Computed values

crystal & symmetry & functional & volume [Å^3/atom] \\
\hline
Ba$_{2}$Y$_{5}$Mg$_{6}$ intermetallic & I4/mmm, No. 139 & r2SCAN meta-GGA & 32 \\